Calculations on Y2Co2SiC [Immm] with r2SCAN yield a shear modulus of 51.4 GPa, a Young's modulus of 136 GPa, a Poisson ratio of 0.32, a density of 5.63 g/cm³, a hydrostatic bulk modulus of 121 GPa and a universal anisotropy index of 1.9.

With r2SCAN, we obtain for PbBrCl [Pnma] a shear modulus of 13 GPa and a Young's modulus of 34 GPa.

With r2SCAN, we obtain for Er3FeSi3 [C2/m] a shear modulus of 71.6 GPa, a Young's modulus of 173 GPa, a Poisson ratio of 0.21, a density of 7.88 g/cm³, a hydrostatic bulk modulus of 98.3 GPa and a universal anisotropy index of 0.14.

Calculations on InTi4S8 [R-3m] with r2SCAN yield a shear modulus of 29.9 GPa, a Young's modulus of 68.1 GPa, a Poisson ratio of 0.14, a density of 3.36 g/cm³, a hydrostatic bulk modulus of 22.1 GPa and a universal anisotropy index of 3.1.

With r2SCAN+rVV10, we obtain for CdGa2Te2Se2 [C2] a shear modulus of 19.7 GPa, a Young's modulus of 50.3 GPa, a Poisson ratio of 0.28, a density of 5.48 g/cm³, a hydrostatic bulk modulus of 37.2 GPa and a universal anisotropy index of 1.1.

With r2SCAN+U, we obtain for BaNiO3 [R-3m] a shear modulus of 40 GPa and a Young's modulus of 107 GPa.

Calculations on CsAcSiO4 [P212121] with r2SCAN yield a shear modulus of 30 GPa and a Young's modulus of 77 GPa.

With r2SCAN, we obtain for Zn19Sn(CN2)20 [P1] a shear modulus of 22 GPa and a Young's modulus of 59 GPa.

Calculations on Sc5Si2As [I4/mcm] with r2SCAN yield a shear modulus of 52.5 GPa, a Young's modulus of 132 GPa, a Poisson ratio of 0.25, a density of 3.78 g/cm³, a hydrostatic bulk modulus of 87.6 GPa and a universal anisotropy index of 0.87.

With r2SCAN, we obtain for Sc2P [P4/nmm] a shear modulus of 69.3 GPa, a Young's modulus of 168 GPa, a Poisson ratio of 0.21, a density of 3.60 g/cm³, a hydrostatic bulk modulus of 96.8 GPa and a universal anisotropy index of 0.10.

With r2SCAN, we obtain for La3Mg7Zn4 [C2/m] a shear modulus of 21.2 GPa, a Young's modulus of 55.2 GPa, a Poisson ratio of 0.30, a density of 4.24 g/cm³, a hydrostatic bulk modulus of 46.4 GPa and a universal anisotropy index of 1.1.

With r2SCAN, we obtain for TaNb5Ru4 [C2/m] a shear modulus of 84.5 GPa, a Young's modulus of 227 GPa, a Poisson ratio of 0.34, a density of 10.8 g/cm³, a hydrostatic bulk modulus of 240 GPa and a universal anisotropy index of 0.06.

Calculations on YbCdSn [P-62m] with r2SCAN yield a shear modulus of 30.9 GPa, a Young's modulus of 77.5 GPa, a Poisson ratio of 0.26, a density of 8.70 g/cm³, a hydrostatic bulk modulus of 52.8 GPa and a universal anisotropy index of 0.12.

Calculations on C6H14N4 [P2_1/c] with r2SCAN+rVV10 yield a shear modulus of 9 GPa and a Young's modulus of 24 GPa.

With r2SCAN, we obtain for CuSiF6 [P-1] a shear modulus of 31.5 GPa, a Young's modulus of 75.5 GPa, a Poisson ratio of 0.20, a density of 3.91 g/cm³, a hydrostatic bulk modulus of 37.0 GPa and a universal anisotropy index of 2.3.

Calculations on Co4Pt5 [I4/mmm] with r2SCAN yield a shear modulus of 97.0 GPa, a Young's modulus of 257 GPa, a Poisson ratio of 0.32, a density of 16.5 g/cm³, a hydrostatic bulk modulus of 242 GPa and a universal anisotropy index of 0.62.

Calculations on KAsClF3 [P-1] with r2SCAN yield a shear modulus of 8.6 GPa, a Young's modulus of 22.2 GPa, a Poisson ratio of 0.30, a density of 3.00 g/cm³, a hydrostatic bulk modulus of 17.2 GPa and a universal anisotropy index of 0.76.

Calculations on SrLaInS4 [P2_1] with r2SCAN+rVV10 yield a shear modulus of 23 GPa and a Young's modulus of 58 GPa.

Calculations on SrCuScSe2S [Cmcm] with r2SCAN yield a shear modulus of 38.1 GPa, a Young's modulus of 94.9 GPa, a Poisson ratio of 0.25, a density of 4.95 g/cm³, a hydrostatic bulk modulus of 62.3 GPa and a universal anisotropy index of 0.25.

Calculations on Mg3Pd12Bi [P4/mmm] with r2SCAN yield a shear modulus of 42.5 GPa, a Young's modulus of 116 GPa, a Poisson ratio of 0.37, a density of 10.3 g/cm³, a hydrostatic bulk modulus of 144 GPa and a universal anisotropy index of 1.4.

Calculations on SrCuInTe3 [P2_1/m] with r2SCAN+rVV10 yield a shear modulus of 21.3 GPa, a Young's modulus of 54.3 GPa, a Poisson ratio of 0.27, a density of 6.04 g/cm³, a hydrostatic bulk modulus of 39.2 GPa and a universal anisotropy index of 0.44.

With r2SCAN, we obtain for Ba2LuCu3O6 [P4/mmm] a shear modulus of 48.0 GPa, a Young's modulus of 125 GPa, a Poisson ratio of 0.30, a density of 7.02 g/cm³, a hydrostatic bulk modulus of 96.8 GPa and a universal anisotropy index of 1.7.

With r2SCAN, we obtain for MnFe3Si4 [R3] a shear modulus of 115 GPa and a Young's modulus of 292 GPa.

With r2SCAN, we obtain for LaAuZn3 [Cmcm] a shear modulus of 19.0 GPa, a Young's modulus of 53.1 GPa, a Poisson ratio of 0.40, a density of 8.86 g/cm³, a hydrostatic bulk modulus of 84.5 GPa and a universal anisotropy index of 0.68.